Calculated properties

r²SCAN with HSE06 band edges run on CaWO₄ (calcium tungsten oxide) [I4₁/a], Nb on the W site (NbW) (remark: further charges may be stable) finished: unpaired electrons (charge +1) = 0.00, unpaired electrons (charge 0) = 1, unpaired electrons (charge -1) = 0.00
r²SCAN+rVV10 run on CsHf2Cl9 [P2/c] finished: electrons per atom (filled shells, Cs 5p) = 6.0, band centre from the valence band top (filled shells, Cs 5p) = -5.74 eV, electrons per atom (filled shells, Hf 5d) = 2.4, electrons per atom (filled shells, Cl 3p) = 5.4, band centre from the valence band top (filled shells, Cl 3p) = -1.40 eV
r2SCAN run on CuMgPuSe3 [P21/m] finished: nearest neighbours (Cu–Se) = 2.46 Å, nearest neighbours (Mg–Se) = 2.69 Å, nearest neighbours (Pu–Se) = 2.95 Å
HSE06 run on fresnoite-type K₂V₃O₈ finished: volume = 16 Å³/atom
r2SCAN run on CoIn5 [I4/mcm], (100) surface, 3.5 Å film (remark: doubtful) finished: density of states within about 0.4 eV of the Fermi level = 0.526 states/eV per atom
r²SCAN+rVV10 with HSE06 band edges run on MoTeSe/Mo₀.₂₅W₀.₇₅S₂ van der Waals heterostructure (remark: this method failed a lab check: barrier for holes) finished: hole barrier from the lower sheet into the upper = -0.206 eV
r2SCAN run on Hf-Rh-Ga compound HfRhGa [P6̄2m] finished: electrons per atom (filled shells, Hf 5d) = 2.9, band centre from the Fermi level (filled shells, Hf 5d) = -2.67 eV, electrons per atom (filled shells, Rh 4d) = 8.3, band centre from the Fermi level (filled shells, Rh 4d) = -3.01 eV, electrons per atom (filled shells, Ga 4s) = 1.1, band centre from the Fermi level (filled shells, Ga 4s) = -7.03 eV
r²SCAN+rVV10 run on InAsF6 [R-3] finished: energy of formation = -2.3 eV/atom
r²SCAN+U and HSE06 run on KNiPO₄ [Pna2₁] finished: highest polar longitudinal frequency = 1143 cm-1
r2SCAN run on Ag3Cl2F [I4/mmm] finished: field gradient Vzz (Cl) = 1.75 ×10²¹ V/m², field gradient's asymmetry (Cl) = 0.00, quadrupole coupling size (Cl) = 3.46 MHz, highest NQR line (Cl) = 1.73 MHz, field gradient Vzz (F) = 3.61 ×10²¹ V/m², field gradient's asymmetry (F) = 0.00
r²SCAN+rVV10 run on BaIn₂Sb (barium indium antimonide) [P4mm] finished: states at the Fermi level = 0.22 per eV per atom
HSE06 run on AlB12H12 [P-1] finished: calculated band gap = 2.0 eV
r²SCAN+rVV10 run on Cs₂Mo₂O₇ (cesium molybdenum oxide) [C2/m] finished: electrons per atom (filled shells, Cs 5p) = 6.0, band centre from the valence band top (filled shells, Cs 5p) = -5.66 eV, electrons per atom (filled shells, Mo 4d) = 3.5, band centre from the valence band top (filled shells, Mo 4d) = -3.33 eV, electrons per atom (filled shells, O 2p) = 4.8, band centre from the valence band top (filled shells, O 2p) = -1.75 eV
r2SCAN run on Y-Rh-Sn compound YRh₂Sn [Fm3̄m] finished: calculated band gap with spin-orbit coupling = 0.00 eV
r2SCAN run on La4Ag3Au [Pmm2] finished: mean Bader basin volume (La) = 25.8 Å³, mean Bader basin volume (Ag) = 30.6 Å³, mean Bader basin volume (Au) = 32.8 Å³
dielectric-dependent PBE0 run on a-Hf₀.₉La₀.₁O₁.₉₅ on a Si substrate (remark: a learned potential made the glass; this method failed its lab check) finished: calculated insulator gap = 6.077 eV
r²SCAN+rVV10 run on P3121 Te(10-10) on R-3m B6As(10-11) finished: work of separation = 1.39 J/m², shortest distance across = 2.20 Å, interface dipole = -0.151 eV
r²SCAN+U run on BaEu₂CoO₅ (barium europium cobalt oxide) [Immm] finished: energy of formation = -2.7 eV/atom
r2SCAN run on orthorhombic perovskite CaTiO₃ finished: density = 4.05 g/cm³, energy above competing phases = -32 meV/atom, cohesive energy = 6.51 eV/atom; vs measured: density = 4.1 g/cm³ (orthorhombic phase II, 298 K)
r2SCAN run on Sc₆AlTe₂ (scandium aluminum telluride) [P6̄2m] finished: width of hyperbolic range = 0.00 eV, mean interband ε2 from 800 to 2500 nm = 24
Boltzmann equation in PET-MAD, on a structure that the potential relaxed and DFT didn't run on CdSe (cadmium selenide) [F4̄3m], temperature: 300 finished: mean lattice thermal conductivity at 300 K by the Boltzmann equation in a learned potential = 9.61 W/(m K), lattice thermal conductivity in its best direction at 300 K by the Boltzmann equation in a learned potential = 9.61 W/(m K), lattice thermal conductivity in its worst direction at 300 K by the Boltzmann equation in a learned potential = 9.61 W/(m K), ratio of the best direction's lattice thermal conductivity to the worst's at 300 K by the Boltzmann equation in a learned potential = 1.00, mean lattice thermal conductivity with one isotope of each element at 300 K by the Boltzmann equation in a learned potential = 9.90 W/(m K), mean width of the phonons, as a share of their frequency, at 300 K by the Boltzmann equation in a learned potential = 3.14 %; vs measured: CdSe (wurtzite, P63mc): thermal conductivity = 6.2 W/(m K) (single crystal)
r²SCAN+U run on CuGa₅O₈ (copper gallium oxide) [F4̄3m], (100) face finished: surface energy = 0.8 J/m2
r²SCAN+rVV10 run on NaBaYCl6 [P-31c] finished: distance to the next valence band = 0.00 eV
HSE06 run on K2As3 [Fmmm] finished: calculated band gap = 0.8 eV